## SrCoOSe [P63mc], at 300 K
DFT (r2SCAN) results
κph ∥ a: 9.2 W/mK
b-axis lattice thermal conductivity: 9.2 W/mK
κph ∥ c: 4.4 W/mK